compound  space group  functional  result
Ni2Pt2As5  P-6m2  r2SCAN meta-GGA  volume of the conventional unit cell (9 atoms) 153.5 Å³
Sn4SbAs2  C2  PET-OMat-S (machine-learned potential)  unit cell volume (Z = 2) 445.7 Å³
K2SI3Br3  Fmm2  SCAN  volume of the unit cell 1250 Å³; number of atoms in the cell 36
NaSO₄  No. 2  HSE06 hybrid DFT  conventional cell volume (12 atoms) 158.4 Å³
CuGeF6  P-1  HSE06 hybrid DFT  cell volume (8 atoms) 100.4 Å³
NbAs₂  No. 12  PET-OMat-S (machine-learned potential)  unit cell volume 223.1 Å³; number of formula units Z 4
ZrTi₂O₆  No. 136  r2SCAN meta-GGA  cell volume (18 atoms) 201.4 Å³
Mo2CoPdSi2  R-3m  DFT-LDA  volume of the conventional unit cell (hexagonal axes, 18 atoms) 274.1 Å³
ordered In₀.₂₅Al₀.₇₅As₀.₂₅P₀.₇₅  No. 160  GGA-PBEsol  unit cell volume (hexagonal axes, 24 atoms) 533.1 Å³
MgO  No. 72  r2SCAN meta-GGA  unit cell volume (32 atoms) 366.7 Å³; volume per atom 11.46 Å³
C12H14Br2SiZr  C2/c  r2SCAN+rVV10  unit-cell volume 1378 Å³; number of formula units Z 4; volume per atom 11.48 Å³
InGa₃AlN₅  No. 8  GFN1-xTB (tight binding)  unit cell volume 270.5 Å³; number of formula units Z 2
CoSnH₃  No. 63  DFT-LDA  unit cell volume (Z = 4) 191.9 Å³
ordered Cs₀.₂₅K₀.₇₅TlO  No. 1  r2SCAN meta-GGA  cell volume V 302.1 Å³; number of atoms in the cell 12
Sb2Ga2PAs3  Pmm2  HSE06 hybrid DFT  volume of the conventional unit cell (8 atoms) 217.0 Å³
V₂PdN  No. 160  GGA-PBEsol  unit cell volume (hexagonal axes) 135.6 Å³; number of formula units Z 3
Hf2ZnIn  P4/mmm  r2SCAN meta-GGA  cell volume V 78.04 Å³; number of atoms in the cell 4; volume per atom 19.51 Å³
NbB₄  No. 71  HSE06 hybrid DFT  conventional cell volume 89.92 Å³; number of formula units Z 2
NaClF₂  No. 194  GGA-PBEsol  volume of the unit cell 137.0 Å³; number of atoms in the cell 8
BaSO₄  No. 15  HSE06 hybrid DFT  conventional cell volume 347.5 Å³; number of atoms in the cell 24
defect chalcopyrite CdGa₂S₄  No. 82  r2SCAN+rVV10  volume of the unit cell 313.2 Å³; number of formula units Z 2
Pb₂Ge₂S₃Se  No. 166  PET-OMAD-S (machine-learned potential)  unit-cell volume (hexagonal axes) 548.3 Å³; number of formula units Z 3
TiMn2Te6  P-3m1  rev-vdW-DF2  conventional cell volume 229.2 Å³; number of formula units Z 1
Cd7S5Se2  R3m  GGA-PBE  unit-cell volume (hexagonal axes) 1157 Å³; number of atoms in the cell 42
Sr₂CoPd₃Zn₄  No. 115  PET-OMat-S (machine-learned potential)  cell volume V (10 atoms) 198.1 Å³
TiS  P-6m2  GGA-PBEsol  cell volume 28.61 Å³; number of formula units Z 1
rock-salt ZrN  Fm-3m  GGA-PBEsol  cell volume V 94.45 Å³; number of formula units Z 4; volume per atom 11.81 Å³
MAX-phase V₂GaC  -  SevenNet-0 (machine-learned potential)  conventional cell volume (Z = 2) 96.07 Å³
Sr3BiN  P63/mmc  r2SCAN+rVV10  unit cell volume (Z = 2) 290.9 Å³
Ag₂CoSiO₄  No. 121  GGA-PBEsol  cell volume 201.6 Å³; number of formula units Z 2
Pd₂Au  No. 15  r2SCAN+SOC  unit cell volume (Z = 4) 189.2 Å³; volume per atom 15.76 Å³
In₃Ga₂P₅  No. 119  GFN1-xTB (tight binding)  unit cell volume 490.2 Å³; number of formula units Z 2; volume per atom 24.51 Å³